Computed values

At the HSEsol level, spinel Cr2CdS4 [Fd-3m] shows a magnetic moment of 6.00 μB/formula unit. According to DFT-r2SCAN, the hafnium zirconium nitride Hf3ZrN2 [Pm] has a magnetic moment of 0.00 μB/formula unit.